- KSn2Cl5 [I4/mcm]: PET-OMAD-S (machine-learned potential) conventional cell volume (Z = 4) 847.9 Å³
- In2AlNP2 [P3m1]: MACE-MPA-0 (machine-learned potential) volume of the unit cell (Z = 1) 124.7 Å³
- KBa3Hf2Nb2O12 [P-4m2]: r2SCAN+rVV10 unit cell volume 276.6 Å³, number of formula units Z 1
- MgZn2O3 [I-4m2]: DFT (LDA) unit-cell volume (Z = 2) 139.0 Å³
- rock-salt PbTe [Fm-3m]: DFT (PBEsol) cell volume V (Z = 4) 267.3 Å³, volume per atom 33.42 Å³
- Pb4Te3Se [R3m]: PET-OMat-S (machine-learned potential) unit cell volume (hexagonal axes) 835.9 Å³, number of formula units Z 3
- Ni2Se [Cmcm]: DFT (r2SCAN) cell volume 192.2 Å³, number of atoms in the cell 12
- Cu2Al2SSe3 [C2]: DFT (LDA) cell volume V 319.3 Å³, number of formula units Z 2